According to DFT (PBEsol), HfZr₂N (C2, no. 5) has a unit cell volume of 279.9 Å³, a number of formula units Z of 4 and a volume per atom of 17.49 Å³. At the r2SCAN+rVV10 level, Li₃VO₄·8H₂O (Pc, no. 7) shows a unit cell volume (Z = 2) of 553.6 Å³. At the rev-vdW-DF2 level, Hf₂TiPtS₈ (P2/m, no. 10) shows a unit cell volume of 245.8 Å³ and a number of atoms in the cell of 12. At the DFT (PBEsol) level, InSbSe₃ (R3m, no. 160) shows a unit cell volume (hexagonal axes) of 363.9 Å³, a number of atoms in the cell of 15 and a volume per atom of 24.26 Å³. At the r2SCAN meta-GGA level, Sc₂(CN₂)₃ (R3̄c, no. 167) shows a unit cell volume (hexagonal axes, Z = 6) of 890.3 Å³. According to PET-MAD-S 1.6 (machine-learned potential), Ga₄AlAsSb₄ (Cm, no. 8) has a unit cell volume of 554.6 Å³ and a number of formula units Z of 2. At the PET-OMat-S (machine-learned potential) level, RuSi₂ (Fm3̄m, no. 225) shows a unit cell volume of 183.1 Å³ and a number of atoms in the cell of 12. According to r2SCAN meta-GGA, SrFe₃Si₂ (P6₃/mmc, no. 194) has a unit cell volume of 202.0 Å³ and a number of formula units Z of 2. At the r2SCAN+U level, Sr₂Cu₂O₅ (Pnma, no. 62) shows a unit cell volume of 1053 Å³ and a number of formula units Z of 8. According to r2SCAN+rVV10, Na₄CuAuSb₂ (Pnnm, no. 58) has a unit cell volume of 390.6 Å³ and a number of atoms in the cell of 16. According to DFT (PBE), Ge₆SiO₈ (P6₃mc, no. 186) has a unit cell volume (Z = 2) of 506.2 Å³ and a volume per atom of 16.87 Å³. At the r2SCAN meta-GGA level, BaYCuFeO₅ (P4mm, no. 99) shows a unit cell volume of 115.0 Å³ and a number of atoms in the cell of 9. According to PET-OMat-S (machine-learned potential), AuCu₅Sn₆ (P3̄m1, no. 164) has a unit cell volume of 241.3 Å³ and a number of atoms in the cell of 12. According to PW91, Ba₂NbRuO₆ (Fm3̄m, no. 225) has a unit cell volume (40 atoms) of 539.5 Å³. At the optB88-vdW level, NiAs-type PtSb shows a unit cell volume (4 atoms) of 86.63 Å³ and a volume per atom of 21.66 Å³. At the MACE-MPA-0 (machine-learned potential) level, Sc2GaAlO6 (R3) shows a unit cell volume (hexagonal axes, 30 atoms) of 315.2 Å³. At the HISS level, Li₂CdSnSe₄ (I4̄2m, no. 121) shows a unit cell volume (Z = 2) of 412.9 Å³ and a volume per atom of 25.80 Å³. According to DFT (PBE), Sc₂As (I4/mmm, no. 139) has a unit cell volume of 240.1 Å³, a number of atoms in the cell of 12 and a volume per atom of 20.01 Å³. At the PET-OMAD-S (machine-learned potential) level, Sr2CN2Cl2 (C2/m) shows a unit cell volume of 287.8 Å³ and a number of formula units Z of 2. According to DFT (PBEsol), Ga₄NP₂As (Cm, no. 8) has a unit cell volume (16 atoms) of 290.3 Å³. At the SevenNet-0 (machine-learned potential) level, FeB-type TiSi (Pnma, no. 62) shows a unit cell volume (8 atoms) of 119.6 Å³ and a volume per atom of 14.95 Å³. According to DFT (PBE), Na3AlP2 (Ibam) has a unit cell volume of 548.6 Å³ and a number of atoms in the cell of 24. According to PBE+D3(BJ), Ag4BrClI2 (I4mm) has a unit cell volume of 429.2 Å³ and a number of formula units Z of 2. At the HSE06 hybrid DFT level, Zr₂Ti₂PbGa (I4mm, no. 107) shows a unit cell volume (12 atoms) of 241.8 Å³. At the r2SCAN meta-GGA level, Ag₂BiCuF₈ (P1̄, no. 2) shows a unit cell volume of 168.8 Å³ and a number of atoms in the cell of 12. At the DFT (PBE) level, CsInNb2O7 (P4/mmm) shows a unit cell volume of 173.2 Å³ and a number of atoms in the cell of 11. According to r2SCAN+rVV10, nisbite (NiSb₂) has a unit cell volume (Z = 2) of 125.2 Å³. At the r2SCAN meta-GGA level, Hf₅Cr (Cmmm, no. 65) shows a unit cell volume of 243.6 Å³ and a number of formula units Z of 2. At the DFT-LDA level, ScCoSi (Pnma, no. 62) shows a unit cell volume of 165.4 Å³ and a number of formula units Z of 4. At the r2SCAN+rVV10 level, SrGaAlSe₄ (P4/nbm, no. 125) shows a unit cell volume (Z = 2) of 370.7 Å³ and a volume per atom of 26.48 Å³. At the HSE06 hybrid DFT level, K₅AgO₂Po (P4/mmm, no. 123) shows a unit cell volume of 278.0 Å³ and a number of atoms in the cell of 9. At the HSEsol level, CaAs₂O₆ (P3̄1m, no. 162) shows a unit cell volume (9 atoms) of 100.7 Å³.